Computed values

[PBE] Hf2TiO6 (Immm, No. 71): unit cell volume = 187.5 Å³, number of atoms in the cell = 18, volume per atom = 10.42 Å³
[PBEsol] HfAu3S4 (P-43m, No. 215): unit cell volume (8 atoms) = 203.2 Å³
[HSE06] TiRhNiCu (Pmmm, No. 47): unit cell volume (4 atoms) = 50.37 Å³
[r2SCAN+rVV10] RbK2Sn2Cl7 (Imm2): unit cell volume = 799.4 Å³, number of formula units Z = 2